Crystal, Symmetry, Case, Theory, Result
orthorhombic GeS2, Fdd2, at 300 K, r2SCAN+rVV10, lattice thermal conductivity 1.0 W/(m K); isotopically pure lattice thermal conductivity 1.0 W/(m K); lattice thermal conductivity in 100 nm grains 0.83 W/(m K); lattice thermal diffusivity 0.71 mm²/s; isochoric heat capacity 1.43 MJ/(m³ K); heat capacity weighted anharmonic linewidth percent of frequency 2.1
NiCu₃Pd₄Mn, Fmm2, at a pressure of 2 GPa, DFT-PBEsol, longest distance from Pd to its first shell of neighbours 2.778 Å; change in volume -1.058 %